DFT results

Calculations on W3Mo (space group R-3m) with GGA-PBE yield a unit cell volume (hexagonal axes, 12 atoms) of 192.6 Å³.

Calculations on α-AuTi with LDA yield a unit cell volume (4 atoms) of 63.79 Å³.

Calculations on CuBSTe (space group I212121) with SOGGA yield a unit cell volume (Z = 4) of 270.3 Å³.

With r2SCAN+rVV10, we obtain for Pd3NiTi4Hf4 (space group Pm) a unit cell volume (12 atoms) of 212.1 Å³ and a volume per atom of 17.68 Å³.

With r²SCAN, we obtain for MgAs2 (space group I4122) a unit cell volume (Z = 4) of 289.6 Å³.

With GGA-PBEsol, we obtain for TaNbSi2 (space group R-3m) a unit cell volume (hexagonal axes) of 199.0 Å³ and a number of atoms in the cell of 12.

Calculations on Zn2PtGe (space group P6_3/mmc) with PET-OMat-S (machine-learned potential) yield a unit cell volume of 132.0 Å³, a number of atoms in the cell of 8 and a volume per atom of 16.50 Å³.

With SCAN, we obtain for ScHfCo4 (space group F-43m) a unit cell volume of 307.0 Å³ and a number of atoms in the cell of 24.

With HSE, we obtain for Cs2PoAt6 (space group Fm-3m) a unit cell volume (Z = 4) of 1872 Å³.

With r²SCAN, we obtain for Sn3PbTe4 (space group Pm-3m) a unit cell volume of 264.1 Å³ and a number of formula units Z of 1.

With r2SCAN+rVV10, we obtain for Lu2CI2 (space group P-4m2) a unit cell volume of 133.2 Å³, a number of atoms in the cell of 5 and a volume per atom of 26.64 Å³.

Calculations on ZnTa5B2 (space group I4/mcm) with GGA-PBE yield a unit cell volume of 460.2 Å³ and a number of formula units Z of 4.

With PET-OMat-S (machine-learned potential), we obtain for Zn2CdS3 (space group P6_3mc) a unit cell volume of 265.3 Å³ and a number of atoms in the cell of 12.

With MS2, we obtain for IrHfLiGe (space group F-43m) a unit cell volume (16 atoms) of 236.7 Å³ and a volume per atom of 14.79 Å³.

Calculations on MgGaInO4 (space group R3m) with LDA yield a unit cell volume (hexagonal axes) of 241.9 Å³ and a number of formula units Z of 3.

With GGA-PBEsol, we obtain for Zn2AuY2Tb (space group P-3m1) a unit cell volume (Z = 1) of 132.3 Å³ and a volume per atom of 22.06 Å³.

With MACE-MPA-0+D3(BJ) (machine-learned potential), we obtain for ZrHf2S3Se3 (space group P31m) a unit cell volume of 206.5 Å³ and a number of atoms in the cell of 9.

With GGA-PBEsol, we obtain for PbGe4C5 (space group R3m) a unit cell volume (hexagonal axes) of 391.5 Å³ and a number of formula units Z of 3.

Calculations on Ca2AlNbO6 (space group P21/c) with r2SCAN+rVV10 yield a unit cell volume (Z = 2) of 219.6 Å³.

Calculations on PdPtGe (space group P4/nmm) with PET-OMat-S (machine-learned potential) yield a unit cell volume (6 atoms) of 97.67 Å³.

Calculations on Sc2Ni3Ge (space group P63/mmc) with PET-OMat-S (machine-learned potential) yield a unit cell volume of 171.5 Å³ and a number of atoms in the cell of 12.

With r²SCAN, we obtain for Cr2Ta3 (space group I4/mmm) a unit cell volume (10 atoms) of 153.3 Å³.

Calculations on V4TlMn3O12 (space group Im-3) with PBE+U yield a unit cell volume (Z = 2) of 432.4 Å³.

Calculations on Ti2ZrO (space group Cmmm) with GGA-PBEsol yield a unit cell volume (Z = 2) of 115.3 Å³.